Formula	Symmetry	System	Method	Remark	Result
monoclinic HfO2	P21/c, monoclinic	nearest-neighbor Ti_{Hf}–Al_{Hf} pair	r2SCAN	the host may rearrange around Al_Hf–Ti_Hf(+1)	(+1/0) thermodynamic transition level above the valence band edge -0.06 eV
cubic Y2O3	Ia-3	interstitial O next to interstitial O	r2SCAN	-	(+2/+1) thermodynamic transition level above the valence band edge -0.33 eV; (+1/0) thermodynamic transition level above the valence band edge 0.29 eV; (0/-2) thermodynamic transition level above the valence band edge 1.09 eV